DFT results

tetragonal Ag3In8Ga (P422), (112) face by PBEsol → work function Φ 4.09 eV
orthorhombic ErMoB4 (Pbam), (211) face, outermost layer Mo2B7, subsurface Er2B by r2SCAN → work function Φ 4.11 eV
orthorhombic CoTeBr (Pmmn), two-dimensional (2D) nanosheet, 1-layer slab by MVS → work function Φ 6.08 eV
monoclinic Ag3BiSe4 (C2/m), (110) face by r2SCAN+rVV10 → work function Φ 5.33 eV
hexagonal Ba3Al5 (P6_3/mmc), (0001) face, outermost layer a half layer of Ba, subsurface Al by r2SCAN → work function Φ 2.34 eV
tetragonal Nd5GeSe4 (I4/m), (001) face by r2SCAN → work function Φ 2.67 eV
orthorhombic MnRhP (Pnma), (010) face, t_film = 3.6 Å by r2SCAN → work function Φ 4.48 eV
Cu2PS4 (I-42m), (101) surface, 13.8 Å film by PBEsol → work function Φ 5.69 eV
tetragonal Sc4CoCu3 (P4/mmm), (110) face, t_film = 6.7 Å by PBEsol → work function Φ 3.59 eV
orthorhombic HoRuGe (Pnma), (201) face by r2SCAN → work function Φ 3.65 eV
tetragonal LaCuAs2 (P4/nmm), (102) face by r2SCAN+rVV10 → work function Φ 3.80 eV
HoMgNi (Cmcm), (101) surface, no spin by r2SCAN → work function Φ 3.63 eV